First-principles data

Within r2SCAN, orthorhombic SrZnGa2Ge [Imm2] is found to have a unscreened plasma energy of free electrons of 3.94 eV, a least unscreened plasma energy over polarisations of 2.92 eV, a lowest plasmon of 13.21 eV, a sunlight absorbed by an opaque piece of 42 %, a daylight through a 10 nm film of 15 % and a width of hyperbolic range of 0.14 eV.

Hf substituting for La (Hf_La) in pyrochlore-type La2Zr2O7 was studied in r2SCAN with HSE06 band edges (remark: further charges may be stable), where its emission width at 300 K (hole capture at charge -3) equals 0.54 eV.

orthorhombic Cs2LiTlBr5 [Cmc2_1] was studied in r2SCAN+rVV10, where its band centre from the Fermi level (filled shells, Br 4p) equals -2.10 eV.

the BaSe(100) (Fm-3m)/SrSi6N8(100) (Imm2) heterointerface was studied in r2SCAN+rVV10 with HSE06 band edges, where its valence offset (film less substrate) equals 0.737 eV and its conduction offset (film less substrate) equals -1.04 eV.

hexagonal Ti6AlSb2 [P-62m] was studied in r2SCAN, where its interband ε2 (3 eV) equals 13 and its interband ε2 (5 eV) equals 8.7.

Within r2SCAN, Hf2ZrC3 [C2/m] is found to have a lattice constant a of 17.14 Å, a lattice constant b of 3.298 Å and a lattice constant c of 5.713 Å.

Within r2SCAN+rVV10, rhombohedral BiCrO3 [R3c] is found to have an energy of formation of -1.91 eV/atom.

Sr2TiO4(001) (I4/mmm) on top of BiCuS2(001) (Pnma) was studied in r2SCAN+rVV10, where its work of separation equals 0.619 J/m², its shortest distance across equals 1.94 Å and its interface dipole equals -1.93 eV.